DFT results

When MgBa2N6Ge6O6 (R-3, #148) is calculated with r2SCAN, the unit-cell volume (hexagonal axes, 63 atoms) is 927.1 Å³ and the volume per atom is 14.72 Å³.
We ran r2SCAN on PtBa5N (C2/c, #15) and found that its unit cell volume is 1421 Å³ and its number of formula units Z is 4.
When SnMoHf2Te6S2 (P2/m, #10) is calculated with rev-vdW-DF2, the unit cell volume (12 atoms) is 338.1 Å³.
When Cd3O6S (P-1, #2) is calculated with r2SCAN, the unit cell volume is 280.8 Å³ and the number of formula units Z is 2.
We ran r2SCAN on InMoO4 (Cmmm) and found that its conventional cell volume (12 atoms) is 144.4 Å³.
When TiAlLaO5 (C2/c, #15) is calculated with HSE06, the volume of the unit cell (32 atoms) is 399.9 Å³ and the volume per atom is 12.50 Å³.
When Zn2Pb3Te5 (I-4m2, #119) is calculated with r2SCAN+rVV10, the unit cell volume (20 atoms) is 759.4 Å³.
When Sb2SiS6 (Pnn2, #34) is calculated with r2SCAN+rVV10, the unit-cell volume is 491.2 Å³ and the number of formula units Z is 2.
We ran r2SCAN on Y2InN (P63/mmc) and found that its volume of the unit cell (8 atoms) is 169.8 Å³ and its volume per atom is 21.23 Å³.
We ran PBEsol on InTiZr4 (P4/mmm, #123) and found that its unit cell volume (6 atoms) is 126.8 Å³.
When CrSc2Si2 (C2/m, #12) is calculated with r2SCAN, the cell volume V (Z = 4) is 350.8 Å³.
We ran r2SCAN on InS (Pnnm) and found that its unit cell volume is 198.8 Å³ and its number of atoms in the cell is 8.
We ran AM05 on Rh4Mg3CaN4 (I-42m, #121) and found that its cell volume is 333.1 Å³ and its number of formula units Z is 2.
When InNa3S3 (C2/c, #15) is calculated with r2SCAN, the unit cell volume (Z = 8) is 1404 Å³.
We ran optB88-vdW on SnGe5Pb2 (R3m) and found that its unit-cell volume (hexagonal axes) is 716.8 Å³ and its number of formula units Z is 3.
When MnCaC (P4_2/nnm, #134) is calculated with r2SCAN+rVV10, the volume of the conventional unit cell (Z = 4) is 207.4 Å³ and the volume per atom is 17.28 Å³.
We ran HSE06+D3 on AgScP2Se6 (P-31c, #163) and found that its cell volume is 498.1 Å³ and its number of atoms in the cell is 20.
When WHfO4 (Cmmm, #65) is calculated with r2SCAN, the unit cell volume is 144.5 Å³ and the number of atoms in the cell is 12.
When SbSBr (antimony sulfobromide) (Pnma, #62) is calculated with LDA, the cell volume is 296.8 Å³ and the number of formula units Z is 4.
When TiSiC2 (R3m, #160) is calculated with MACE-MPA-0 (machine-learned potential), the unit cell volume (hexagonal axes) is 141.4 Å³ and the number of atoms in the cell is 12.
When LiNbO3-type ZnSnO3 (R3c) is calculated with r2SCAN+rVV10, the cell volume (hexagonal axes) is 334.5 Å³ and the number of atoms in the cell is 30.
We ran r2SCAN on helvite (Mn4Be3Si3O12S) and found that its unit cell volume (46 atoms) is 563.0 Å³ and its volume per atom is 12.24 Å³.
We ran r2SCAN on CuNb6P2 (P-62m, #189) and found that its unit cell volume is 144.1 Å³ and its number of formula units Z is 1.
We ran r2SCAN+U on Ti2Li3O5 (C2/m, #12) and found that its volume of the unit cell (40 atoms) is 350.4 Å³.